DFT results

DFT-HSE06 run on intermetallic Zr₃ScIn₂Al₂ (I4mm, tetragonal) finished: calculated VBM–CBM gap = 0.00 eV
DFT (LDA) run on CaLa₂SbN (P4/mmm, tetragonal) finished: electronic density of states near the Fermi level (within about 0.2 eV) = 0.670 states/eV per atom
DFT-r2SCAN run on lanthanum silver aluminum germanide LaAgAl₄Ge₂ (R3̄m, rhombohedral) finished: rigidity modulus = 47.7 GPa, elastic modulus = 120 GPa, Poisson's ratio = 0.26, ρ_calc = 4.96 g/cc, bulk modulus B = 81.9 GPa, universal anisotropy factor AU = 0.39
DFT-r2SCAN run on lanthanum magnesium niobium nitride LaMg₂NbN₄ (Pnma, orthorhombic) finished: ε_elec from r2SCAN = 5.72